Simulation summary

Task: estimate the revTPSS result for Zr3Sc3Rh4In6 (Amm2) (at 16 GPa).
Answer: density of states within about 0.4 eV of the Fermi level 0.544 states/eV per atom

Q: What does r²SCAN give for Ga replacing Si in hexagonal Ti$_2$CSi (P6$_3$/mmc, hexagonal) (12.5% Ga doping)?
A: The density of states within about 0.4 eV of the Fermi level is 0.361 states/eV per atom.

Task: estimate the r²SCAN result for trigonal ZnCd$_3$As$_8$ (P-3m1, trigonal).
Answer: density of states within about 0.4 eV of the Fermi level 0.360 states/eV per atom, highest zone-centre vibration of the computed cell 197.9 cm⁻¹ and energy of mixing from CdAs2 and ZnAs2 in the P-3m1 structure 10.34 meV/atom

Task: estimate the GGA-PBEsol result for a neutral Pd-on-Hf antisite in Hf3PdNiAuAl3 (P3) (27-atom cell).
Answer: density of states within about 0.4 eV of the Fermi level 0.571 states/eV per atom

Task: estimate the GGA-PBEsol result for a neutral Cu vacancy (site 1 of 2) in tetragonal AuCu$_3$ (I4/mmm, tetragonal) (32 atoms/cell).
Answer: density of states within about 0.4 eV of the Fermi level 0.307 states/eV per atom

Task: estimate the GGA-PBEsol result for tetragonal CoPtPdCu (P4mm, tetragonal).
Answer: density of states within about 0.4 eV of the Fermi level 0.877 states/eV per atom, spin polarisation near the Fermi level -47.46 % and largest spin moment on one atom 1.984 μB

Q: What does HISS give for cubic Co$_3$NiSi$_8$ (Pm-3m, cubic) (under biaxial strain of +3% in the (110) plane)?
A: The density of states within about 0.4 eV of the Fermi level is 0.227 states/eV per atom, the energy relative to the unstrained cell is 17.49 meV/atom and the mean in-plane stress, positive in tension is 7.682 GPa.

Task: estimate the EV93 result for orthorhombic Ti$_3$Ru$_4$Ge$_4$ (Immm, orthorhombic).
Answer: density of states within about 0.4 eV of the Fermi level 0.803 states/eV per atom

Task: estimate the BLYP result for rock-salt GaAs (Fm-3m, cubic).
Answer: density of states within about 0.4 eV of the Fermi level 0.516 states/eV per atom

Q: What does GGA-PBEsol give for rhombohedral Zr$_2$FeAl$_3$ (R-3m, rhombohedral)?
A: The density of states within about 0.4 eV of the Fermi level is 0.948 states/eV per atom, the spin polarisation near the Fermi level is -8.03 % and the largest spin moment on one atom is 1.756 μB.

Q: What does r²SCAN give for In replacing Sn in tetragonal U$_2$Fe$_2$Sn (P4/mbm, tetragonal) (25% In doping) (remark: doubtful: the average over energy may be far from the value at the Fermi level itself, and can even change the other way)?
A: The density of states within about 0.4 eV of the Fermi level is 1.166 states/eV per atom.

Task: estimate the AM05 result for orthorhombic Ag$_3$AlF$_8$ (C222, orthorhombic) (+2% strain along the [100] axis, no transverse cell relaxation).
Answer: density of states within about 0.4 eV of the Fermi level 0.547 states/eV per atom